Simulation summary

InYS<sub>3</sub> [P2<sub>1</sub>2<sub>1</sub>2<sub>1</sub>, No. 19] by DFT-r2SCAN -> total spin moment 0.00 μB per formula unit
AlGa<sub>3</sub>Pt<sub>2</sub> [Pn-3m, No. 224] by DFT-r2SCAN -> total spin moment 0.00 μB per formula unit
ZnCdHg<sub>2</sub>S<sub>4</sub> [Pmm2, No. 25] by r²SCAN+rVV10 -> total spin moment 0.00 μB per formula unit
Gd<sub>5</sub>Sb<sub>3</sub> [P6<sub>3</sub>/mcm, No. 193] by r²SCAN+rVV10 -> total spin moment 38.53 μB per formula unit
Nb<sub>4</sub>N<sub>5</sub> [I4/m, No. 87] by DFT-r2SCAN -> total spin moment 0.00 μB per formula unit
GaPt<sub>3</sub>K<sub>2</sub> [R-3m, No. 166] by rev-vdW-DF2 -> total spin moment 0.00 μB per formula unit
BaSr(TeO3)2 [P21] by r²SCAN+rVV10 -> total spin moment 0.00 μB per formula unit
Pd<sub>2</sub>CoFe [Cmmm, No. 65] by DFT-PBE (remark: another spin order may be lower) -> total spin moment 5.61 μB per formula unit